With DFT (r2SCAN), we obtain for NbCoAuZn (space group P4mm) a Fermi-level DOS including spin-orbit effects of 0.40 per eV per atom.

With DFT (r2SCAN), we obtain for SrRhSb (space group Pnma) a Fermi-level DOS including spin-orbit effects of 0.60 per eV per atom.

With DFT (r2SCAN), we obtain for MgPd2Bi (space group Fm-3m) a Fermi-level DOS including spin-orbit effects of 0.35 per eV per atom.

With DFT (r2SCAN), we obtain for HfNiGe (space group Pnma) a Fermi-level DOS including spin-orbit effects of 0.13 per eV per atom.

Calculations on Sr3Mn2AmO8 (space group Amm2) with r2SCAN+U yield a Fermi-level DOS including spin-orbit effects of 0.13 per eV per atom.

With r2SCAN+rVV10, we obtain for Tl$_2$SbCl$_6$ (space group Fm-3m) a Fermi-level DOS including spin-orbit effects of 0.41 per eV per atom.

With DFT (r2SCAN), we obtain for Pt$_6$Cu$_5$As (space group Immm) a Fermi-level DOS including spin-orbit effects of 0.39 per eV per atom.

With DFT (r2SCAN), we obtain for NbPtAu (space group Cmcm) a Fermi-level DOS including spin-orbit effects of 0.58 per eV per atom.

Calculations on La$_2$PtSi (space group Amm2) with DFT (r2SCAN) yield a Fermi-level DOS including spin-orbit effects of 0.46 per eV per atom and a cohesive energy with SOC of 5.39 eV/atom.

With DFT (r2SCAN), we obtain for Sc2PtSn (space group P21/m) a Fermi-level DOS including spin-orbit effects of 0.20 per eV per atom.

With DFT (r2SCAN), we obtain for HfTiCu$_4$ (space group Cmmm) a Fermi-level DOS including spin-orbit effects of 0.27 per eV per atom and a cohesive energy with SOC of 4.49 eV/atom.

With DFT (r2SCAN), we obtain for CaYAuSi$_3$ (space group Fmmm) a Fermi-level DOS including spin-orbit effects of 0.37 per eV per atom.

Calculations on Y$_3$MgRuIr$_2$Zn$_2$ (space group Amm2) with DFT (r2SCAN) yield a Fermi-level DOS including spin-orbit effects of 0.37 per eV per atom and a cohesive energy with SOC of 4.54 eV/atom.

With DFT (r2SCAN), we obtain for La6Mg23Sb (space group Fm-3m) a Fermi-level DOS including spin-orbit effects of 0.62 per eV per atom.

With DFT (r2SCAN), we obtain for Y$_2$Pd$_2$Sn (space group C2/c) a Fermi-level DOS including spin-orbit effects of 0.41 per eV per atom.

Calculations on Pd$_2$SbO$_6$ (space group P4$_2$/mnm) with DFT (r2SCAN) yield a Fermi-level DOS including spin-orbit effects of 0.21 per eV per atom.